DFT results

compound & symmetry & case & functional & result \\
\hline
YSb$_3$S$_6$ & P2$_1$/m, no. 11 & p-type transport & HSE06+SOC & S at carrier concentration 1e+18 cm⁻³ and T = 300 K 550 μV/K; S at carrier concentration 1e+19 cm⁻³ and T = 300 K 352 μV/K; S at carrier concentration 1e+20 cm⁻³ and T = 300 K 162 μV/K \\
Mg$_2$CdO$_3$ & P$\bar{3}$m1, no. 164 & iron dopant on a magnesium site & r²SCAN with HSE06 band edges & charge-state transition level (+3/+2) referenced to the VBM 0.66 eV; charge-state transition level (+3/+2) under the CBM 2.99 eV; charge-state transition level (+2/+1) referenced to the VBM 0.88 eV; charge-state transition level (+2/+1) under the CBM 2.76 eV; charge-state transition level (+1/0) referenced to the VBM 3.08 eV \\
MgHgSn2As4 & I-4 & Sb on Sn's site, site 2d at 0 0.5 0.75 & HSE & charge-state transition level (+1/0) referenced to the VBM 0.46 eV; donor ionization energy (+1/0) 0.00 eV \\
NbOBr$_2$ & C2, no. 5 & for T = 300 K & r²SCAN+rVV10 & κ$_L$ along a in a single 100 nm grain 0.98 W/(m K); grain-interior phonon thermal conductivity parallel to b at 100 nm grain size 10 W/(m K); lattice contribution to the thermal conductivity along c within one grain of size 100 nm 7.0 W/(m K) \\
MoSi$_2$/Si(111) interface, with interfacial Mg & - & - & r²SCAN & interface energy 1.61 J/m2 \\
Sc$_4$Rh$_2$Ag & R$\bar{3}$m, no. 166 & - & r²SCAN & C$_{abs}$/V of a small sphere in water (400–700 nm) 19 μm²/μm³; C$_{abs}$/V of a small sphere in water (700–1350 nm) 6.3 μm²/μm³ \\
Ag$_2$CdTiS$_4$ & I$\bar{4}$2m, no. 121 & - & r²SCAN & number of 4d electrons per silver atom in filled states 9.8; DOS-weighted average of E − E$_{VBM}$ over occupied Ag 4d states -3.11 eV; number of 4d electrons per cadmium atom in filled states 10; DOS-weighted average of E − E$_{VBM}$ over occupied Cd 4d states -8.29 eV; number of 3d electrons per titanium atom in filled states 2.6; DOS-weighted average of E − E$_{VBM}$ over occupied Ti 3d states -2.55 eV \\
La5RuTe4 & C2/m & (101) surface & r²SCAN & WF 2.78 eV \\